Simulation summary

Cs3 Fe1 O4 (space group P-42m); r²SCAN+U; unit-cell volume (8 atoms) 370.6 Å³
Ni2 Sc1 (space group Fd-3m); r²SCAN+D3; cell volume (Z = 8) 315.6 Å³
Hf3Cu2Ge3 (space group Cmcm); r²SCAN+rVV10; unit cell volume (32 atoms) 518.1 Å³
K4 Np1 O8 Pu3 (space group R-3m); r2SCAN; volume of the conventional unit cell (hexagonal axes) 834.2 Å³; number of atoms in the cell 48
thallium(I) telluride (space group C2/c); r2SCAN; unit cell volume (Z = 44) 4600 Å³
Ca1 Cr1 Mn1 P2 (space group I-4m2); TM; conventional cell volume 148.5 Å³; number of formula units Z 2
Al4 As4 Cd1 Mn5 Se6 (space group R3m); r2SCAN; volume of the unit cell (hexagonal axes) 1460 Å³; number of formula units Z 3
Al2 Ni1 Sc1 (space group Cmcm); r2SCAN; cell volume V 252.2 Å³; number of formula units Z 4; volume per atom 15.76 Å³
Cu1 Ni2 Sb1 (space group Fm-3m); PBE; unit cell volume (16 atoms) 215.7 Å³
F6 In1 K2 Na1 (space group Fm-3m); r2SCAN; cell volume V (40 atoms) 622.0 Å³; volume per atom 15.55 Å³
As1 Ga4 P3 (space group P3m1); GFN1-xTB (tight binding); cell volume 182.9 Å³; number of atoms in the cell 8; volume per atom 22.86 Å³
Cd1 Pb1 Se3 Sn2 Te1 (space group Pmmm); PET-MAD-S 1.6 (machine-learned potential); cell volume V 224.2 Å³; number of atoms in the cell 8